{"compound": "rhombohedral Ga3MgPt3(0001)", "space_group": "R-3", "system": "thickness t = 11.5 Å", "method": "PBEsol", "remark": "doubtful", "DOS within ~0.2 eV of EF [states/eV per atom]": 0.311}
{"compound": "orthorhombic Co2Cu3Ni2", "space_group": "Imm2", "system": "P = 8 GPa", "method": "PBEsol", "DOS within ~0.2 eV of EF [states/eV per atom]": 1.031, "spin polarisation near the Fermi level [%]": -66.37, "largest atomic spin magnetic moment [μB]": 1.621}
{"compound": "As4CuPdSr2", "system": "(110)-oriented film, thickness: approx. 8 Å, indexing: ordered cell, substitution: Pt for outermost Pd", "method": "optB88-vdW", "DOS within ~0.2 eV of EF [states/eV per atom]": 0.458}
{"compound": "Heusler InPd2Zr", "method": "MS-B86bl", "DOS within ~0.2 eV of EF [states/eV per atom]": 0.655, "mean magnitude of the group velocity on the Fermi surface [10⁵ m/s]": 4.170}
{"compound": "tetragonal ordered Hf0.5Zr0.5RuSn", "space_group": "P-4m2", "method": "WC", "DOS within ~0.2 eV of EF [states/eV per atom]": 1.568}
{"compound": "orthorhombic Au2GaSn2", "space_group": "Cmc2_1", "system": "ε_[010] = -2.4%, uniaxial", "method": "r2SCAN", "DOS within ~0.2 eV of EF [states/eV per atom]": 0.247, "strain energy [meV per atom]": 2.963, "uniaxial tensile stress (negative in compression) [GPa]": -1.627}
{"compound": "Co4Al3Ge", "space_group": "P4/mmm", "method": "r2SCAN", "DOS within ~0.2 eV of EF [states/eV per atom]": 0.338, "spin polarisation near the Fermi level [%]": 55.65, "largest atomic spin magnetic moment [μB]": 0.792}
{"compound": "orthorhombic ordered MnFeHf0.5Zr0.5Si2", "space_group": "C222", "system": "shear strain of +1.8% between the [010] and [001] directions", "method": "SOGGA", "DOS within ~0.2 eV of EF [states/eV per atom]": 0.724, "spin polarisation near the Fermi level [%]": -31.94, "largest atomic spin magnetic moment [μB]": 2.286}
{"compound": "rhombohedral Hf2IrMn3", "space_group": "R-3m", "method": "AM05", "remark": "not the ground state", "DOS within ~0.2 eV of EF [states/eV per atom]": 0.944, "spin polarisation near the Fermi level [%]": 30.92, "largest atomic spin magnetic moment [μB]": 2.058}
{"compound": "cubic InPaRu2", "space_group": "Fm-3m", "system": "+1.6% (001) biaxial strain, out-of-plane dimension fixed", "method": "PBEsol", "remark": "doubtful: the average over energy may be far from the value at the Fermi level itself, and can even change the other way", "DOS within ~0.2 eV of EF [states/eV per atom]": 1.025, "mean magnitude of the group velocity on the Fermi surface [10⁵ m/s]": 1.352}
{"compound": "tetragonal Al5Ir4Pt(110)", "space_group": "P4/mmm", "system": "thickness t = 6.2 Å", "method": "PBEsol", "DOS within ~0.2 eV of EF [states/eV per atom]": 0.572}
{"compound": "beta-tungsten monoboride(100)", "space_group": "Cmcm", "system": "thickness t = 7.9 Å", "method": "PBEsol", "DOS within ~0.2 eV of EF [states/eV per atom]": 0.519}